With DFT (r2SCAN), we obtain for Mn3Nb on an a-HfO2 substrate (remark: a learned potential made the glass; this method failed a lab check: effective work function on HfO₂) an effective metal work function of 3.864 eV.
Calculations on Cd3Si on an a-ZrO2 substrate with DFT (r2SCAN) (remark: a learned potential made the glass; this method failed a lab check: effective work function on HfO₂) yield an effective metal work function of 3.955 eV.
Calculations on hafnium on an a-Al2O3 substrate with DFT (r2SCAN) (remark: a learned potential made the glass; this method failed a lab check: effective work function on HfO₂) yield an effective metal work function of 3.54 eV.
Calculations on Co3Tc on an a-ZrO2 substrate with DFT (r2SCAN) (remark: a learned potential made the glass; this method failed a lab check: effective work function on HfO₂) yield an effective metal work function of 4.406 eV.